GGA-PBEsol gives intermetallic Y$_2$CuSn (space group P4/mmm, tetragonal) (fixed Y$_2$AgSn cell) a lowest optical phonon frequency at Γ (imaginary shown as negative) of 18.28 cm-1.
r2SCAN+rVV10 and r2SCAN predicts that KYTe2 (space group R-3m) has an average LO phonon energy of 23 meV.
r²SCAN predicts that intermetallic Y$_2$Rh$_2$In (space group C2/c, monoclinic) has a 11 component of the elastic stiffness tensor in Voigt notation of 150 GPa, a 12 component of the elastic stiffness tensor in Voigt notation of 78.3 GPa, a 13 component of the elastic stiffness tensor in Voigt notation of 77.0 GPa, a 22 component of the elastic stiffness tensor in Voigt notation of 142 GPa, a 23 component of the elastic stiffness tensor in Voigt notation of 86.0 GPa and a 33 component of the elastic stiffness tensor in Voigt notation of 147 GPa.
r2SCAN+rVV10 gives 121Sb Mössbauer spectroscopy of Ba$_7$Ga$_4$Sb$_9$ (barium gallium antimonide) (space group Pmmn, orthorhombic) an average isomer shift relative to InSb of 0.34 mm/s.